DFT results

formula, symmetry, theory, maximum Pockels coefficient r_max [pm/V], largest EO figure of merit n³r [pm/V], largest n³r divided by the dielectric constant along the field [pm/V]
Ag2GaAlTe4, I-4, r2SCAN and r2SCAN+rVV10, 6.59, 169, 15.9
BaAu2SiSe4, I222, r2SCAN and r2SCAN+rVV10, 6.55, 106, 7.62
Mo1 O3, Pc, r2SCAN and r2SCAN+rVV10, 36.1, 453, 24.0
Zn3InAlSe6, R3, r2SCAN and r2SCAN+rVV10, 3.03, 48.5, 4.86